{"formula": "Sr4AuZn3", "sg": "Pmm2", "xc": "HSE06", "cell volume [Å³]": 256.2, "number of formula units Z": 1, "volume per atom [Å³]": 32.03}
{"formula": "SiP", "sg": "P-3m1", "xc": "r2SCAN+rVV10", "unit cell volume [Å³]": 82.95, "number of formula units Z": 2}
{"formula": "AgZnPS2O2", "sg": "C2", "xc": "SG4", "conventional cell volume [Å³]": 246.0, "number of atoms in the cell": 14}
{"formula": "MnTiP2", "sg": "P-3m1", "xc": "PBE", "unit cell volume (4 atoms) [Å³]": 57.70}
{"formula": "wurtzite AlN", "sg": "P6_3mc", "xc": "r2SCAN", "cell volume (Z = 2) [Å³]": 41.84}
{"formula": "BiSbSe2Te", "sg": "R3m", "xc": "PBE+D3(BJ)", "conventional cell volume (hexagonal axes) [Å³]": 433.3, "number of formula units Z": 3, "volume per atom [Å³]": 28.88}
{"formula": "In2Al3As5", "sg": "C2", "xc": "PBEsol", "remark": "doubtful", "unit-cell volume [Å³]": 496.6, "number of formula units Z": 2}
{"formula": "CuGaSi2P4", "sg": "I-42m", "xc": "r2SCAN", "volume of the conventional unit cell (Z = 2) [Å³]": 293.9}